* Zn2Ga2Sn2BiSb5 (space group C2, No. 5): r2SCAN+SOC mean atomic volume 31.3 A^3/atom
* strontium dioxide (space group I4/mmm, No. 139): r2SCAN magnitude of e²qQ/h at the O site 18.6 MHz, highest nuclear quadrupole resonance frequency of oxygen 5.57 MHz
* C18H20N8O2Pt (space group P-1, No. 2): HSE06 calculated bandgap energy 3.75 eV
* stannite CZSiS, Al substitutional on Zn, in the growth that favours it most: r2SCAN with HSE06 band edges defect formation enthalpy with the Fermi energy at midgap 0.94 eV
* SrAg2Au10 (space group Fmmm): r2SCAN free-carrier plasma frequency 4.96 eV, rms Fermi velocity ⟨v_F²⟩^(1/2) 9.09 ×10⁵ m/s, ρ_0 × λ 19.1 ×10⁻¹⁶ Ω m², min. plasma freq. 4.60 eV, maximum Drude plasma frequency 5.27 eV, best-axis ρλ 17.9 ×10⁻¹⁶ Ω m²
* intermetallic Sc2Ru (space group I4/mcm, No. 140): r2SCAN magnetization M 0.00 μB per atom
* ordered Sc0.5In0.25Al0.25N (space group Pm, No. 6): DSH calculated bandgap energy 3.33 eV
* bismuth tin telluride BiSnTe (space group P-3m1, No. 164): r2SCAN+rVV10 E_form -0.14 eV per atom
* SrMo3O6(PO4)2 (space group P21/m): r2SCAN+U mean onsite force constant of the strontium atoms 90 N/m, mean onsite force constant of the molybdenum atoms 724 N/m, mean onsite force constant of the phosphorus atoms 995 N/m, mean onsite force constant of the oxygen atoms 320 N/m
* LaZnPO (space group P4/nmm, No. 129), interstitial H atom, in the growth that favours it most: r2SCAN with HSE06 band edges defect formation energy at the valence band maximum (q = +1) 0.65 eV, defect formation energy at the valence band maximum (q = -1) 3.23 eV
* KMnAsCl6 (space group P312, No. 149): r2SCAN+U+rVV10 shortest As–Cl bond length 2.50 Å, shortest Mn–Cl bond length 2.53 Å, shortest K–Cl bond length 3.08 Å
* gallium mononitride(221) surface (space group Pm-3n, No. 223): r2SCAN γ_surf 1.33 J/m²
* Sr2YSbO6 (space group Fm-3m): r2SCAN E_hull 48 meV per atom, cohesive energy 5.63 eV per atom, density 5.58 g/cm^3, formation energy with SOC -2.892 eV per atom
* strontium platinum oxide Sr2Pt3O8 (space group R-3m, No. 166), at 300 K: r2SCAN grain-interior phonon thermal conductivity parallel to a at 100 nm grain size 12 W/m·K, κ_L ∥ b (within one 100 nm grain) 12 W/m·K, κ_L along c in a single 100 nm grain 6.0 W/m·K
* Sn3Si4C3 (space group R3m), +1% biaxial strain in the (0001) plane: HSE06 calculated bandgap energy 0.00 eV
* rubidium potassium zinc phosphide Rb2K2ZnP2 (space group R-3m, No. 166), +1.2% uniaxial strain along [1-100]: PBEsol strain energy per atom 0.344 meV per atom, uniaxial tensile stress (negative in compression) 0.289 GPa
* ordered Ga0.2Al0.8N (space group R3m, No. 160): r2SCAN hole effective mass (harmonic mean over directions) 0.698 m_e
* intermetallic CuSnBi (space group F-43m, No. 216): PBEsol (remark: without LO-TO splitting) highest Γ-point phonon frequency 113 cm-1
* Ag2GeSSe2 (space group Cmc21): rVV10 calculated bandgap energy 0.00 eV
* intermetallic NiPtCuAl (space group Pmmm, No. 47), on the lattice of AgPtCuAl: PBEsol lowest zone-centre optic mode frequency (negative when imaginary) 92.15 cm-1
* sodium terbium selenide NaTbSe2 (space group R-3m, No. 166), at 300 K: r2SCAN+rVV10 phonon frequency below which 50% of the heat is carried 67 cm-1, phonon frequency below which 90% of the heat is carried 139 cm-1
* CrV(PO4)2F2 (space group P-1, No. 2): r2SCAN+U mean onsite force constant of the chromium atoms 369 N/m, mean onsite force constant of the vanadium atoms 505 N/m, mean onsite force constant of the phosphorus atoms 925 N/m, mean onsite force constant of the oxygen atoms 352 N/m, mean onsite force constant of the fluorine atoms 148 N/m
* intermetallic NbPt12Ga3 (space group P4/mmm, No. 123): r2SCAN number of electrons in occupied 4d states per Nb atom 4.0, mean energy of the filled niobium 4d states measured from the Fermi level -4.08 eV, number of electrons in occupied 5d states per Pt atom 8.9, mean energy of the filled platinum 5d states measured from the Fermi level -3.63 eV, number of electrons in occupied 4s states per Ga atom 1.3, mean energy of the filled gallium 4s states measured from the Fermi level -6.94 eV
* FeInHf2O6 (space group P-1): r2SCAN+U magnetization M 0.00 μB per atom